DFT results

DFT-r2SCAN run on rhombohedral Ga₅PAs₂Sb₂ in R3m, #160, at the lattice parameters of In₅PAs₂Sb₂ finished: mean distance to the closest neighbouring atom = 2.633 Å, mean bond length between the Ga site and its 4 nearest neighbours = 2.708 Å
DFT-r2SCAN run on cubic Ba₂PtAuZn₆ in Fm3̄m, #225 finished: P(EF) = 28 %
DFT-PBEsol run on ZrTi3Fe4 in P4/mmm finished: unit-cell edge length a = 4.197 Å, unit-cell edge length c = 5.959 Å
DFT-r2SCAN run on tetragonal La₂Rh₃AuGe₄ in P4̄m2, #115 finished: La 5d projected DOS at the Fermi level (states/eV per La atom) = 0.71, La 4f projected DOS at the Fermi level (states/eV per La atom) = 0.077, Rh 4d projected DOS at the Fermi level (states/eV per Rh atom) = 0.65, Au 5d projected DOS at the Fermi level (states/eV per Au atom) = 0.18, Ge 4s projected DOS at the Fermi level (states/eV per Ge atom) = 0.032, Ge 4p projected DOS at the Fermi level (states/eV per Ge atom) = 0.44
DFT-r2SCAN run on tetragonal YNi₂Ge₃ in I4/mmm, #139 finished: maximum ρλ over the transport axes = 20.8 ×10⁻¹⁶ Ω m²
r2SCAN+rVV10 run on monoclinic SrAg₂SnSe₂S₂(101̄) in C2, #5, terminated by SeS over Ag, from the bulk band edges finished: valence band maximum below the vacuum level = 4.9 eV
DFT-HSE06 run on cubic IrRh₃In₄ in Im3̄m, #229 finished: formation energy = -0.6 eV atom⁻¹
DFT-PBEsol run on orthorhombic ZnCd₄S₂Se₃ in Imm2, #44 finished: frequency of the lowest Γ-point optical mode (negative values denote imaginary frequencies) = 34.14 cm^-1
DFT-r2SCAN run on crystalline Hf₃YN₄ gate on a-HfSiO₄, interfacial oxygen 7 nm⁻² (remark: a learned potential made the glass) finished: work function of the separated electrode = 3.839 eV
HSE06 + spin-orbit coupling run on orthorhombic Ca₃P₄ in Fdd2, #43, free holes finished: 300 K Seebeck coefficient when doped to 1e+18 carriers per cubic centimeter = 659 μV/K, 300 K Seebeck coefficient when doped to 1e+19 carriers per cubic centimeter = 461 μV/K, 300 K Seebeck coefficient when doped to 1e+20 carriers per cubic centimeter = 265 μV/K, 300 K Seebeck coefficient when doped to 1e+21 carriers per cubic centimeter = 79 μV/K
r2SCAN+rVV10 run on orthorhombic Cs₂CuCl₄ in Pnma, #62 finished: effective mass of electrons along the crystallographic b axis = 2.6 m_0, c-axis electron effective mass = 10 m_0
r2SCAN+rVV10 run on C18H20N8O2Pd in P-1 finished: me* at 5° from a = 2.4 m_0, electron effective mass at 16° from the c axis = 9.0 m_0
DFT-r2SCAN run on monoclinic RaGe₇N₁₀ in Pc, #7 finished: formation energy = -0.3 eV atom⁻¹
r2SCAN+rVV10 run on orthorhombic ScSbTe in Pnma, #62 finished: absolute value of the nuclear quadrupole coupling constant of antimony = 454 MHz, max. NQR freq. (Sb) = 136 MHz, Vzz(Te) = -5.34 ×10²¹ V/m², Te-site field-gradient asymmetry parameter = 0.79
DFT-r2SCAN run on YVIr2Sb2 in Pmn21 finished: energy above hull (E_hull) = 56 meV atom⁻¹, cohesive energy = 5.45 eV atom⁻¹, ρ_calc = 10.22 g cm⁻³, energy of formation including the spin-orbit interaction = -0.748 eV atom⁻¹
DFT-r2SCAN run on orthorhombic LaMn₂C₃ in Cmcm, #63 finished: formation energy = -0.1 eV atom⁻¹
DFT-r2SCAN run on ZnC2O4 in P21/c, (011) surface, ending in O over O and C, from the bulk band edges finished: valence band maximum below the vacuum level = 7.8 eV
DFT-r2SCAN run on tetragonal HfNb₂Re₃ in P4/mmm, #123 finished: maximum ρλ over the transport axes = 10.6 ×10⁻¹⁶ Ω m²
DFT-r2SCAN run on monoclinic Pr₅As₂O₁₀Cl in C2/m, #12 finished: electron Fröhlich parameter αe = 3.46, Eb (electron polaron) = 148 meV, electron effective mass including polaronic renormalisation = 1.7 m_0, Fröhlich α (holes) = 7.60, mean longitudinal optical phonon energy = 41 meV
DFT-HSE06 run on tetragonal Cd₅Se₄Te in I4/mmm, #139 finished: average volume per atom = 24 Å^3/atom
DFT-r2SCAN run on monoclinic YZr₅N₆ in C2/m, #12 finished: unscreened free-carrier plasma energy ħω_p = 6.69 eV, minimum unscreened plasma energy over polarizations = 6.32 eV, lowest plasmon energy ħω_pl = 2.95 eV, energy width of the transparent range above the plasmon = 0.21 eV, −Re(ε)/Im(ε) at a wavelength of 633 nm = 9.2, solar absorptivity of the opaque material = 14 %
r2SCAN+U run on tetragonal MnSnO₄ in I4̄m2, #119, evaluated at temperature T = 300 K finished: wavenumber below which vibrational modes carry 50% of the heat current = 90 cm^-1, wavenumber below which vibrational modes carry 90% of the heat current = 241 cm^-1
r2SCAN+rVV10 run on melt-quenched amorphous Ge₃₅Sb₂₄Te₂₉S₁₂ (remark: a learned potential made the glass; this method failed its lab check; its conductivities tend to be low) finished: thermal conductivity at 100 K from Allen-Feldman theory = 0.144 W/(m K), thermal conductivity at 150 K from Allen-Feldman theory = 0.151 W/(m K), thermal conductivity at 200 K from Allen-Feldman theory = 0.154 W/(m K), thermal conductivity at 250 K from Allen-Feldman theory = 0.155 W/(m K), thermal conductivity at 400 K from Allen-Feldman theory = 0.157 W/(m K), thermal conductivity at 500 K from Allen-Feldman theory = 0.157 W/(m K)
r2SCAN with HSE06 band edges run on LiGeBO4 in I-4, B vacancy, in the growth that favours it most (remark: further charges may be stable) finished: E_f(q = -3, EF = E_VBM) = 15.83 eV